{"compound": "La5Mg4Ca (110)", "space_group": "#123", "system": "slab thickness = 11.1 Å", "method": "DFT-HSE06", "calculated band gap [eV]": 0.00}